Simulation summary

CaGeSiO5 (C2/c), Al on Si's site by r2SCAN with HSE06 band edges (remark: further charges may be stable) -> ZPL (e⁻ capture at q = 0) 4.31 eV, reorganization energy for electron capture by the q = 0 defect 1.40 eV, mean phonon energy Eph for capture of an electron by the 0 charge state 64 meV, lower bound to the Huang-Rhys S factor for electron capture at a centre in charge state 0 21.8, classical barrier height Eb for radiationless electron capture at defect charge 0 1.52 eV, peak photon energy emitted if electron capture by the 0 charge state is radiative 2.91 eV
MnCrGeF6 (Cc) by r2SCAN+U -> ⟨q_Bader⟩(Mn) 1.65 e, ⟨q_Bader⟩(Cr) 1.57 e, ⟨q_Bader⟩(Ge) 1.55 e, ⟨q_Bader⟩(F) -0.79 e